Computed values

BEEF-vdW predicts that Au4Al3 (I4/mmm) has a cell volume (14 atoms) of 242.0 Å³ and a volume per atom of 17.29 Å³.
optB86b-vdW predicts that cubic Laves phase LuAl2 (Fd-3m) has a unit cell volume (Z = 8) of 457.4 Å³ and a volume per atom of 19.06 Å³.
r²SCAN gives KMn3O6 (Cm) a unit cell volume (20 atoms) of 279.6 Å³.
PBE gives Hg3Zn5S8 (P3m1) a unit-cell volume of 360.9 Å³ and a number of atoms in the cell of 16.
PBEsol gives K2ScH5 (P4/mmm) a cell volume V of 151.1 Å³ and a number of formula units Z of 1.
r²SCAN predicts that Ca16AuSi7O32 (Cm) has a unit cell volume of 1560 Å³ and a number of formula units Z of 2.
r²SCAN gives GaAl3Sb4 (Pmm2) a unit cell volume of 226.3 Å³ and a number of formula units Z of 1.
PBE gives MgScS2I (I-4m2) a unit cell volume (Z = 2) of 276.4 Å³ and a volume per atom of 27.64 Å³.
r2SCAN+rVV10 predicts that C14H17NO (P-1) has a unit cell volume of 546.5 Å³, a number of atoms in the cell of 66 and a volume per atom of 8.280 Å³.
PBE+D3 predicts that SbBr2F (I-4) has a volume of the conventional unit cell (32 atoms) of 1052 Å³ and a volume per atom of 32.89 Å³.
r²SCAN gives K2OsTaO6 (Fm-3m) a conventional cell volume of 489.6 Å³ and a number of atoms in the cell of 40.
PBEsol gives V2SbTe (P-6m2) (remark: not the ground state) a volume of the conventional unit cell of 80.26 Å³ and a number of formula units Z of 1.